First-principles data

| Crystal | Space group | Case | Method | Result |
|---|---|---|---|---|
| hexagonal Zr$_{5}$Ge$_{3}$N | P6$_{3}$/mcm | - | r2SCAN | superconducting gap Δ 0.051 meV; λ$_{L}$ 88 nm; coherence length 1000 nm; Sommerfeld constant γ including the electron-phonon factor (1 + λ) 12 mJ/(K² mol of formula units); total DOS at the Fermi level (both spins) 0.39 per eV per atom; plasma frequency 2.6 eV |
| Pu2Sc2CBi2 | I4/mmm | - | r2SCAN | theoretical band gap with SOC 0.00 eV |
| rhombohedral Cu$_{3}$TaTeS$_{3}$ | R3m | - | HSE06 | theoretical direct gap E$_{g}$^dir 3.06 eV; theoretical band gap with SOC 2.33 eV; theoretical lowest direct energy gap with spin–orbit effects 2.94 eV |
| rhombohedral scandium tungsten oxide (Sc$_{6}$WO$_{12}$) | R-3 | +5.4% shear strain between [1-100] and [0001] | HSE06+BSE | electron–hole binding energy of the lowest direct excitonic state 1.030 eV; energy of the first bright exciton 4.319 eV; index of refraction n at a wavelength of 589 nm accounting for electron-hole attraction 2.307 |